Calculated properties

r²SCAN+rVV10 run on amorphous Ge–P–Se–S (39 at.% Ge, 12 at.% P, 27 at.% Se and 22 at.% S) (remark: a learned potential made the glass) finished: average Born dynamical charge of germanium = 2.30 e, average Born dynamical charge of phosphorus = -0.46 e, average Born dynamical charge of sulfur = -1.91 e, average Born dynamical charge of selenium = -1.58 e
r²SCAN+U+rVV10 run on BeCrSnF6 (P1) finished: abs(m_spin) on Cr (SOC) = 3.08 Bohr magnetons, total spin magnetic moment with spin-orbit coupling = 4.00 μB per formula unit
r²SCAN+rVV10 run on BaZrAs2 (R-3m) finished: plasma energy = 1.96 eV, root-mean-square Fermi velocity = 5.58 ×10⁵ m/s, bulk resistivity × electron mean free path = 72.5 ×10⁻¹⁶ Ω m², ħω_p,min = 1.80 eV, maximum plasma frequency = 2.04 eV, electrical resistivity times electron mean free path (ρ·λ) for transport along the best axis = 67.4 ×10⁻¹⁶ Ω m²
PET-OMat-S (machine-learned potential) run on AuSn2 (Pnnm) finished: lowest zone-center optical phonon frequency (negative if imaginary) = 35.54 cm^-1
SevenNet-l3i5 (machine-learned potential) run on BaHfN2 (P4/nmm), Ta at the Hf position, 1/8 substitution finished: ΔE_sub = 0.76 eV
DFT-r2SCAN run on Na4Li2GeSbS2 (P42/mcm) finished: reflectivity difference ΔR between polarisations at λ = 633 nm = 43 points
r²SCAN+U run on Na6Mn2V4O15 (P2/c) finished: electron mass parallel to the b-axis = 9.7 m0, effective electron mass at 2° to the a* axis = 18 m0
DFT-r2SCAN run on MnSc2Se2S2 (Cm) finished: root-mean-square displacement of Mn along one axis at 298 K = 0.112 Å, root-mean-square displacement of Sc along one axis at 298 K = 0.089 Å, root-mean-square displacement of Se along one axis at 298 K = 0.086 Å, root-mean-square displacement of S along one axis at 298 K = 0.088 Å
DFT-r2SCAN run on NiAs-type PtSn (P63/mmc) finished: linear strain along a (%) per 1% increase in volume = 0.38, Δc/c (%) per 1% ΔV/V = 0.25
r²SCAN+U run on tokyoite (Ba2MnV2O8(OH)) finished: stiffness coefficient c11 = 131 GPa, stiffness coefficient c12 = 58.2 GPa, stiffness coefficient c13 = 44.4 GPa, stiffness coefficient c22 = 111 GPa, stiffness coefficient c23 = 60.9 GPa, stiffness coefficient c33 = 163 GPa
r²SCAN+rVV10 run on AlN finished: formation enthalpy = -1.68 eV/atom; vs measured: formation enthalpy = -76.47 kcal/mol, or -1.658 eV/atom (single crystal, 298.15 K, direct nitridation calorimetry)
DFT-r2SCAN run on Sc2Mg2PdPt2Zn (P-4m2) finished: ε_1 at 633 nm = -8.9, imaginary permittivity ε″ at 633 nm = 6.9
DFT-r2SCAN run on TiIrGa5 (P4/mmm) finished: reflectance dip wavelength = 410 nm, reflectivity at the dip = 47 %
r²SCAN+rVV10 run on C24H22O4 (P-1) finished: energy above the convex hull = 185 meV/atom, atomization energy per atom = 5.12 eV/atom, density = 1.43 g/cc
r²SCAN+D3 run on GdFeO3 (Pnma) finished: stiffness matrix element C33 = 299 GPa, stiffness matrix element C44 = 91.9 GPa, stiffness matrix element C66 = 116 GPa
DFT-r2SCAN run on Sc5ZrCo6 (Cmmm) finished: density of states at the Fermi level = 0.36 per eV per atom
DFT-r2SCAN run on Tl2CaP2O6 (R-3m) finished: number of electrons in occupied 6s states per Tl atom = 1.9, thallium 6s band centre (filled states only, valence band top at zero) = -3.05 eV, number of electrons in occupied 6p states per Tl atom = 0.5, thallium 6p band centre (filled states only, valence band top at zero) = -3.22 eV, number of electrons in occupied 3p states per P atom = 1.5, phosphorus 3p band centre (filled states only, valence band top at zero) = -5.46 eV
DFT-r2SCAN run on HfZrN2O (I4mm) (remark: doubtful) finished: electron effective mass m* = 0.36 m0
r²SCAN+U run on GaVO3 (Cmcm), at T = 600 K finished: median speed of heat-carrying phonons along the lowest-κ direction = 3.1 km/s, κ-weighted median phonon lifetime for transport along the least conductive direction = 3.7 ps
LAK run on CoIn4 (Pm-3m) (remark: doubtful: it includes the strain energy of another functional's geometry) finished: formation enthalpy = 0.15 eV/atom
r²SCAN+rVV10 shifted to the HSE06 gap run on Ag2HfTe3 (P21/m) finished: computed absorption onset relative to the band gap = 0.10 eV, coefficient of direct absorption for 589 nm light = 13 per μm, ideal PCE at 0.5 μm absorber thickness (direct transitions only) = 19.8 %
DFT-r2SCAN run on (20-1) Ba3Zn4Si2 surface (C2/m), terminated by Zn over Ba finished: isotropic part of the surface stress tensor (positive for tension) = 0.2 N/m
DFT-r2SCAN run on MgCu2SiS3Se (Cm) finished: formation enthalpy = -0.80 eV/atom
vdW-DF2 run on CuPtO3 (R-3) finished: computed VBM–CBM gap = 0.00 eV
DFT-r2SCAN run on antiperovskite Mn3ZnN (Pm-3m) finished: bulk modulus B = 132 GPa
r²SCAN+U run on Ba4FeRuO8 (Cmmm) finished: ⟨V_Bader⟩(Ba) = 23.0 Å^3, ⟨V_Bader⟩(Fe) = 7.7 Å^3, ⟨V_Bader⟩(Ru) = 9.7 Å^3, ⟨V_Bader⟩(O) = 13.4 Å^3
PET-OMAD-S (machine-learned potential) run on PbSnSe2 (P4/mmm), -1.6% biaxial strain in the (001) plane finished: elastic strain energy = 6.201 meV/atom, ⟨σ_∥⟩ (tension positive) = -2.389 GPa
DFT-HSE06 run on amorphous HfSiO4, Mo on Si's site, mean over sites (remark: this method missed its lab check; a learned potential made the glass) finished: E_t − E_V, vertical transition +2 → +1 = 3.45 eV, E_CBM − ε_vert(+2→+1) = 2.49 eV, E_t − E_V, vertical transition +1 → +2 = 0.80 eV, E_CBM − ε_vert(+1→+2) = 5.14 eV, E_t − E_V, vertical transition +1 → 0 = 4.55 eV, E_CBM − ε_vert(+1→0) = 1.39 eV
DFT-r2SCAN run on HfNiGa (P-62m) finished: bulk modulus B = 163 GPa
DFT-r2SCAN run on ZrRh (Pnma) finished: bulk modulus B = 167 GPa
HSE06 + SOC run on MgS0.625Se0.125Te0.25/ZnTe0.1875Se0.8125 heterojunction, (001) orientation, at the in-plane lattice constant of InP finished: CBM of the second layer relative to the first layer = -0.596 eV, VBM of the first layer relative to the second layer = -0.601 eV, computed E_g(first layer) = 3.066 eV, computed E_g(second layer) = 1.869 eV
r²SCAN+rVV10 run on ordered Rb0.5Li0.5Br (Cmcm) finished: energy above the convex hull = 1 meV/atom, atomization energy per atom = 3.22 eV/atom, density = 3.42 g/cc